tetragonal TlS (space group I4/mcm, #140) by r²SCAN+SOC (remark: The undoped crystal's own electrons and holes change the coefficient by 10 μV/K or more up to 10¹⁸ per cm³ at 600 K and up to 10¹⁹ at 900 K, and the second set's often at heavier doping and lower temperature too. Those values, of which some even have their sign reversed, hang on the gap, and on giving electrons and holes the same relaxation time. r2SCAN usually makes a gap too narrow. HSE06 gives these bands a gap of 1.04 eV) -> intrinsic carrier concentration n_i at room temperature 1.3e+14 cm⁻³, intrinsic carrier concentration n_i at T = 600 K 1.3e+17 cm⁻³, intrinsic carrier concentration n_i at T = 900 K 1.9e+18 cm⁻³
Ba2Zn2Bi2O (space group P63/mmc, #194) by HSE06+SOC -> intrinsic carrier concentration n_i at room temperature 2.1e+17 cm⁻³, intrinsic carrier concentration n_i at T = 600 K 1.4e+18 cm⁻³, intrinsic carrier concentration n_i at T = 900 K 5.6e+18 cm⁻³
antiperovskite Sm3TlC by r²SCAN+SOC (remark: The undoped crystal's own electrons and holes change the coefficient by 10 μV/K or more up to 10²⁰ per cm³ at 300 K, up to 10²¹ at 600 K and up to 10²¹ at 900 K, and the second set's often at heavier doping and lower temperature too. Those values hang on the overlap, and on giving electrons and holes the same relaxation time. r2SCAN can close a real gap. In the DFT code and without spin-orbit coupling, HSE06 gives these bands no gap) -> intrinsic carrier concentration n_i at room temperature 1.8e+20 cm⁻³, intrinsic carrier concentration n_i at T = 600 K 3.5e+20 cm⁻³, intrinsic carrier concentration n_i at T = 900 K 5.8e+20 cm⁻³
half-Heusler ZrPdSn by HSE06+SOC -> intrinsic carrier concentration n_i at room temperature 2.2e+14 cm⁻³, intrinsic carrier concentration n_i at T = 600 K 2.9e+17 cm⁻³, intrinsic carrier concentration n_i at T = 900 K 4.2e+18 cm⁻³
Zr3Pd4As4 (space group Pm, #6) by HSE06+SOC -> intrinsic carrier concentration n_i at room temperature 2.8e+20 cm⁻³, intrinsic carrier concentration n_i at T = 600 K 3.1e+20 cm⁻³, intrinsic carrier concentration n_i at T = 900 K 3.8e+20 cm⁻³
ordered AgIn0.5Ga0.5TeSe (space group C2, #5) by HSE06+SOC -> intrinsic carrier concentration n_i at T = 600 K 7.3e+14 cm⁻³, intrinsic carrier concentration n_i at T = 900 K 4e+16 cm⁻³
ordered Sn0.25Ge0.75Te (space group Pmn21, #31) by HSE06+SOC -> intrinsic carrier concentration n_i at room temperature 3.5e+13 cm⁻³, intrinsic carrier concentration n_i at T = 600 K 8.6e+16 cm⁻³, intrinsic carrier concentration n_i at T = 900 K 1.9e+18 cm⁻³
BaAl2Si2 (space group Pnma, #62) by r²SCAN+SOC (remark: The undoped crystal's own electrons and holes change the coefficient by 10 μV/K or more up to 10²⁰ per cm³ at 300 K, up to 10²⁰ at 600 K and up to 10²¹ at 900 K, and the second set's often at heavier doping and lower temperature too. Those values, of which some even have their sign reversed, hang on the overlap, and on giving electrons and holes the same relaxation time. r2SCAN can close a real gap. HSE06 gives these bands no gap) -> intrinsic carrier concentration n_i at room temperature 9.9e+19 cm⁻³, intrinsic carrier concentration n_i at T = 600 K 1.3e+20 cm⁻³, intrinsic carrier concentration n_i at T = 900 K 1.8e+20 cm⁻³
Sr4Bi2O (space group I4/mmm, #139) by HSE06+SOC -> intrinsic carrier concentration n_i at T = 600 K 3.6e+15 cm⁻³, intrinsic carrier concentration n_i at T = 900 K 1.3e+17 cm⁻³
CaMg2Bi2 (space group P-3m1, #164) by HSE06+SOC -> intrinsic carrier concentration n_i at room temperature 2.1e+14 cm⁻³, intrinsic carrier concentration n_i at T = 600 K 1.5e+17 cm⁻³, intrinsic carrier concentration n_i at T = 900 K 1.9e+18 cm⁻³
ordered AgSn0.5Si0.5S2 (space group Pmn21, #31) by r²SCAN+SOC -> intrinsic carrier concentration n_i at T = 900 K 1.3e+15 cm⁻³
chalcopyrite GaAlAs2 (space group I-42d) by r²SCAN+SOC -> intrinsic carrier concentration n_i at T = 900 K 2.7e+15 cm⁻³
CaBi2PdO6 (space group R3, #146) by r²SCAN+SOC (remark: The undoped crystal's own electrons and holes change the coefficient by 10 μV/K or more up to 10¹⁸ per cm³ at 900 K, and the second set's often at heavier doping and lower temperature too. Those values hang on the gap, and on giving electrons and holes the same relaxation time. r2SCAN usually makes a gap too narrow. HSE06 gives these bands a gap of 2.23 eV) -> intrinsic carrier concentration n_i at T = 600 K 1.1e+15 cm⁻³, intrinsic carrier concentration n_i at T = 900 K 1.8e+17 cm⁻³
chalcopyrite MgSnAs2 (space group I-42d) by HSE06+SOC -> intrinsic carrier concentration n_i at T = 900 K 6.9e+15 cm⁻³